{"formula": "vacancy-ordered double perovskite Cs₂SnCl₆", "xc": "r2SCAN+rVV10", "magnetic moment per formula unit [μB]": 0.00}